{"compound": "Mn2CrSe3S", "space_group": "Cm", "method": "DFT (r2SCAN)", "vib. entropy (50 K) [J/(mol K)]": 23.1, "vib. entropy (100 K) [J/(mol K)]": 78.4, "vib. entropy (200 K) [J/(mol K)]": 171.5, "vib. entropy (298 K) [J/(mol K)]": 234.5, "vib. entropy (600 K) [J/(mol K)]": 352.8, "vib. entropy (1000 K) [J/(mol K)]": 441.0}
{"compound": "Ba3Nb2SnO9", "space_group": "P-3m1", "system": "-2% (10-10) biaxial strain", "method": "PBEsol+DMFT", "γ_el [mJ/(mol K²)]": 18.91}
{"compound": "NbMnCoPt", "space_group": "Pmmm", "method": "DFT (r2SCAN)", "energy above hull (E_hull) [meV atom⁻¹]": 155, "atomisation energy per atom [eV/atom]": 5.34, "Fermi-level density of states [per eV per atom]": 0.60, "unrenormalized Sommerfeld coefficient γ_0 [mJ/(mol K²)]": 5.64, "mass per unit volume [g cm⁻³]": 11.91, "formation energy E_f calculated with spin–orbit coupling (SOC) [eV/atom]": -0.327}
{"compound": "K2MoO3S", "space_group": "C2/m", "method": "DFT (r2SCAN)", "vib. entropy (50 K) [J/(mol K)]": 30.1, "vib. entropy (100 K) [J/(mol K)]": 81.9, "vib. entropy (200 K) [J/(mol K)]": 159.6, "vib. entropy (298 K) [J/(mol K)]": 214.9, "vib. entropy (600 K) [J/(mol K)]": 323.4, "vib. entropy (1000 K) [J/(mol K)]": 408.8}
{"compound": "Sr3Sn2Bi4", "space_group": "C2/c", "method": "r2SCAN+rVV10", "energy above hull (E_hull) [meV atom⁻¹]": 82, "atomisation energy per atom [eV/atom]": 3.17, "Fermi-level density of states [per eV per atom]": 0.11, "unrenormalized Sommerfeld coefficient γ_0 [mJ/(mol K²)]": 2.25, "mass per unit volume [g cm⁻³]": 6.85, "formation energy E_f calculated with spin–orbit coupling (SOC) [eV/atom]": -0.613}
{"compound": "half-Heusler NbIrGe", "space_group": "F-43m", "method": "PET-OMAD-S (machine-learned potential)", "minimum optical phonon frequency ω_min at the Γ point (imaginary modes negative) [1/cm]": 191.3, "isotropically averaged linear thermal expansion coefficient (TEC) at room temperature [ppm/°C]": 5.593, "Gruneisen gamma at room temperature": 1.500, "heat capacity at constant pressure (300 K) [J/(mol K)]": 70.86, "entropy S at T = 298.15 K [J/(mol K)]": 96.90}
{"compound": "TiRhIrZn", "space_group": "F-43m", "method": "DFT (r2SCAN)", "energy above hull (E_hull) [meV atom⁻¹]": 0.0, "atomisation energy per atom [eV/atom]": 5.51, "Fermi-level density of states [per eV per atom]": 0.09, "unrenormalized Sommerfeld coefficient γ_0 [mJ/(mol K²)]": 0.88, "mass per unit volume [g cm⁻³]": 12.16, "formation energy E_f calculated with spin–orbit coupling (SOC) [eV/atom]": -0.824}
{"compound": "Ba2LaSe3", "space_group": "P-3m1", "method": "r2SCAN+rVV10", "energy above hull (E_hull) [meV atom⁻¹]": 29, "atomisation energy per atom [eV/atom]": 5.12, "Fermi-level density of states [per eV per atom]": 0.31, "unrenormalized Sommerfeld coefficient γ_0 [mJ/(mol K²)]": 4.38, "mass per unit volume [g cm⁻³]": 5.49}